Calculated properties

1. CHf₂N [R3m]: r²SCAN formation energy -1.1 eV per atom